First-principles data

[r2SCAN] La5Pb3 (space group P63/mcm): contribution of {0001} to the surface area of the equilibrium crystal shape (ECS) = 4.3 %
[r2SCAN] Ti3W2Si3C (space group P6_3/mcm, hexagonal), face: (0 0 1): contribution of {0001} to the surface area of the equilibrium crystal shape (ECS) = 3 %